r2SCAN meta-GGA gives delafossite CuLaO₂ (No. 166) (temperature: 300) a phonon thermal conductivity κph in the direction where it is highest, from the Boltzmann equation with r2SCAN at 300 K of 20.30 W/m-K, a mean κ_lat at 300 K with no phonon–isotope scattering (r2SCAN phonon BTE) of 15.16 W/m-K, a proportion of heat-carrying phonon scattering due to four-phonon interactions in an r2SCAN BTE calculation at 300 K of 17.7 %, a r2SCAN BTE mean free path Λ50 at 50% thermal conductivity accumulation at 300 K of 180.0 nm, a lattice thermal conductivity along the a axis at 300 K from the Boltzmann transport equation with r2SCAN of 12.51 W/m-K and a lattice thermal conductivity along the b axis at 300 K (BTE, r2SCAN) of 12.51 W/m-K.
r2SCAN meta-GGA gives Mg₃Ni (212) (No. 136) (spin polarisation off) a γ_surf of 1.0 J m⁻².
r2SCAN meta-GGA gives BInNi₂Ru (No. 123) an absorptive part of the interband relative permittivity at 3 eV of 9.0 and an absorptive part of the interband relative permittivity at 5 eV of 7.8.
r2SCAN meta-GGA gives AgZr₂ (001) (No. 139) (top layer a half layer of Ag, then Zr) an electron work function of 4.1 eV.